Computed values

Compound, Space group, Theory, Remark, Result
Pb3GeS4, #2, r2SCAN meta-GGA, -, cell volume V (Z = 2) 412.5 Å³; volume per atom 25.78 Å³
In4PAs3, #38, rSCAN, -, cell volume V 444.0 Å³; number of atoms in the cell 16
Al12Mo2WTi, #2, EAM (force field), -, cell volume V (Z = 1) 269.1 Å³
Hf4CS, #160, r2SCAN meta-GGA, -, "cell volume V (hexagonal axes, 18 atoms) 318.2 Å³"
AgAuNb2Sc2, #8, PET-OMat-S (machine-learned potential), -, cell volume V 232.4 Å³; number of formula units Z 2
Al3GaInO8, #8, r2SCAN meta-GGA, -, cell volume V 268.2 Å³; number of atoms in the cell 26; volume per atom 10.32 Å³
Ag5PS4Cl2, #38, MACE-MPA-0 (machine-learned potential), -, cell volume V (Z = 2) 542.3 Å³
InHf2N, #194, r2SCAN meta-GGA, -, cell volume V (8 atoms) 133.9 Å³
Sc3AsSeS, #44, SevenNet-0 (machine-learned potential), -, cell volume V (Z = 2) 237.4 Å³
PdLa2SiO6, #2, r2SCAN meta-GGA, -, cell volume V 286.2 Å³; number of atoms in the cell 20
GaAl3, #221, PET-OMAD-S (machine-learned potential), -, cell volume V (4 atoms) 65.30 Å³
LaCaC12, #123, rev-vdW-DF2, -, cell volume V 196.9 Å³; number of formula units Z 1
Ni14TiMg, #123, r2SCAN meta-GGA, -, cell volume V (16 atoms) 176.8 Å³
FrLiTe, P4/nmm, r2SCAN meta-GGA, -, cell volume V 220.1 Å³; number of formula units Z 2
Al2Ta5W, #115, DFT (PBEsol), -, cell volume V (Z = 1) 133.7 Å³
Ga3InP3As, #160, DFT (PBEsol), -, cell volume V (hexagonal axes) 527.9 Å³; number of formula units Z 3; volume per atom 21.99 Å³
Al9Ir2, #14, PET-OMat-S (machine-learned potential), -, cell volume V 362.4 Å³; number of atoms in the cell 22
Ti2SiGe3, #5, DFT (PBEsol), -, cell volume V 181.1 Å³; number of formula units Z 2
MgLi2Ge3, #63, r²SCAN+rVV10, -, cell volume V 443.3 Å³; number of formula units Z 4
Cs2Te, #62, r²SCAN+rVV10, -, cell volume V (Z = 4) 582.2 Å³
GaRu3, #225, HSE06 hybrid DFT, -, cell volume V (Z = 4) 222.5 Å³
MnLiKS2, #119, DFT (PBEsol), not the ground state, cell volume V 207.8 Å³; number of formula units Z 2
Sc4Se3S, #65, r²SCAN+rVV10, -, cell volume V 312.2 Å³; number of formula units Z 2
Na6Pt2Te3, P6/mmm, r²SCAN+rVV10, -, cell volume V 344.1 Å³; number of atoms in the cell 11